First-principles data

Formula, Space group, Case, Functional, Remark, Result
Sn2Cd2Sb3As(110), "C2, No. 5", "Cd-terminated, with As beneath", r2SCAN+rVV10, -, electron work function 4.83 eV
CaTiO3(010) (Pnma)/RbLaO2(10-14) (R-3m), -, -, r2SCAN+rVV10, -, work per unit area to separate the interface into two free surfaces 2.40 J m⁻²; minimum distance across the interface d_min 1.91 Å; interface dipole 3.06 eV
LiZnSb, F-43m, -, r2SCAN, -, vibrational free energy F_vib at T = 50 K 32 meV/atom; vibrational free energy F_vib at T = 100 K 27 meV/atom; vibrational free energy F_vib at T = 200 K 7 meV/atom; vibrational free energy F_vib at T = 298 K -24 meV/atom; vibrational free energy F_vib at T = 600 K -162 meV/atom; vibrational free energy F_vib at T = 1000 K -403 meV/atom
CaFe3O5, Cmcm, -, r2SCAN+U, -, ΔE_hull 0.0 meV/atom; ρ 4.95 g/cm³
BiAuTe2, Pnma, -, r2SCAN+rVV10, -, ΔE_hull 128 meV/atom; cohesive energy E_c 2.90 eV per atom; ρ 8.43 g/cm³; formation energy with SOC -0.013 eV per atom
Fr2LiGdBr6, Fm-3m, -, r2SCAN with spin–orbit coupling, -, orbital magnetic moment of gadolinium with spins along the a axis 0.016 μ_B
ZrTi2Ni2Pd2As4, Pm, -, r2SCAN, -, electronic density of states at the Fermi level N(E_F) 0.13 per eV per atom
VPtO4, "I4_1md, No. 109", -, r2SCAN+U, -, rigidity modulus 107 GPa; Young's modulus (Y) 283 GPa
CdAg2SiTe3Se, "Cm, No. 8", -, r2SCAN+rVV10, -, ΔE_hull 41 meV/atom; cohesive energy E_c 3.07 eV per atom; ρ 5.77 g/cm³; formation energy with SOC -0.223 eV per atom
MgAgRb2Cl5, "Cmc2_1, No. 36", -, HSE06, -, calculated direct gap E_g^dir 4.40 eV; calculated SOC-corrected band gap 4.34 eV
PuRbGe2Cl8, "P-1, No. 2", -, r2SCAN+U, -, magnitude of the Ge quadrupole coupling constant 61.1 MHz; highest Ge NQR frequency 9.96 MHz
Au2CuAl, P4/mmm, -, r2SCAN, -, magnitude of the Al quadrupole coupling constant 1.71 MHz; highest Al NQR frequency 0.514 MHz
ZnAgPS4, "Pna2_1, No. 33", -, r2SCAN shifted to the HSE06 gap, -, refractive index extrapolated to infinite wavelength 2.40; high-frequency dielectric constant 5.74; n at 589 nm 2.51; birefringence in the long-wavelength limit 0.039; Δn(589 nm) 0.049; Abbe value 17
Al0.492Rh0.508, "Fm-3m, No. 225", statistically disordered mixed crystal, r2SCAN, -, E_mix -665.8 meV/atom; Ω (regular solution model) -2.664 eV per shared site; ρ 7.75 g/cm³; relative volume of mixing ΔV_mix/V_Vegard -4.9 %
InAs(110) (F-43m) on top of AgGaTe2(110) (I-42d), -, -, r2SCAN+rVV10 with dielectric-dependent hybrid r2SCAN band edges, not checked against measurements, hole barrier from InAs into AgGaTe2 -0.05 eV; electron barrier from AgGaTe2 into InAs -0.92 eV
NiTi2Sb, "P2_1/m, No. 11", -, r2SCAN, -, 5p orbital population per Sb atom (occupied states) 3.9; centroid of the occupied Sb 5p PDOS (E_F = 0) -3.91 eV
IrNb(100), "Pmma, No. 51", "IrNb-terminated, with IrNb beneath", r2SCAN, -, specific surface energy 2.26 J m⁻²
InAu2Ce, "Fm-3m, No. 225", -, r2SCAN, -, partial DOS of Ce 5d states at E_F per eV and Ce atom 0.66; partial DOS of Ce 4f states at E_F per eV and Ce atom 0.76; partial DOS of Au 5d states at E_F per eV and Au atom 0.090; partial DOS of In 5s states at E_F per eV and In atom 0.025; partial DOS of In 5p states at E_F per eV and In atom 0.53
InTiZr3, "Cmcm, No. 63", -, r2SCAN, -, electronic density of states at the Fermi level N(E_F) 0.95 per eV per atom
CdMgBa4, "P4/mmm, No. 123", -, HISS, -, softest optical mode frequency at q = 0 (negative if unstable) 24.96 1/cm
BiLi6P, "R-3m, No. 166", -, r2SCAN with spin–orbit coupling, -, SOC-induced valence-band spin splitting 0.00 meV; α (VB spin splitting) 0.00 eV Å; magnitude of the conduction-band spin splitting 0.00 meV; spin-splitting coefficient α for conduction electrons 0.00 eV Å
C13H18O6, C2, -, r2SCAN+rVV10, -, mean atoms-in-molecules (AIM) basin volume for C 8.2 Å^3; mean atoms-in-molecules (AIM) basin volume for H 6.3 Å^3; mean atoms-in-molecules (AIM) basin volume for O 15.3 Å^3
AgLaSrSeS2, "Cmcm, No. 63", -, r2SCAN+rVV10, -, ΔE_hull 67 meV/atom; cohesive energy E_c 4.88 eV per atom; ρ 5.10 g/cm³
MgSe2O7, "P-1, No. 2", -, r2SCAN, -, C11 77.9 GPa; C12 18.8 GPa; C13 19.3 GPa; C22 52.5 GPa; C23 26.2 GPa; C33 45.0 GPa